Formula & Symmetry & Functional & Remark & Result \\
\hline
CuZnSi₂O₆ & C2/c, monoclinic & r2SCAN+U & - & net magnetic moment 0.00 μB per formula unit \\
Y₆TcBi₂ & P6̄2m, hexagonal & r2SCAN & - & net moment 0.00 μB/formula unit \\
Ba₃Ni₂O₅ & Pmma, orthorhombic & r2SCAN+U & - & total magnetization per formula unit 0.00 μB \\
VRh₄Zn₄Ga & Amm2, orthorhombic & r2SCAN & the magnetic order is undecided & magnetic moment 0.38 μB/formula unit \\